DFT results

According to r2SCAN, cubic YbH$_{2}$ (ytterbium(II) hydride) (Fm$\bar{3}$m) has a permittivity at 633 nm (ε1) of -0.31 and a permittivity at 633 nm (ε2) of 1.6.
At the r2SCAN level, orthorhombic Zr$_{3}$NiRh$_{2}$ (Cmmm) shows a permittivity at 633 nm (ε1) of -3.2 and a permittivity at 633 nm (ε2) of 11.